{"formula": "NbBeB (niobium beryllium boride)", "sg": "#109", "xc": "phonons alone in r2SCAN, at 300 K", "mean free path of conduction electrons at 300 K with the r2SCAN meta-GGA [nm]": 58.1}
{"formula": "CsClO4·H2O", "sg": "#4", "xc": "r2SCAN+rVV10", "density ρ [g/cm3]": 3.14, "cohesive energy [eV per atom]": 3.21}